First-principles data

formula & space group & method & calculated band gap E$_{g}$ [eV] \\
\hline
RbAgBr$_{2}$ & P4/mmm & LDA & 0.62 \\
ScGaAl$_{2}$N$_{4}$ & P4mm & LDA & 0.61 \\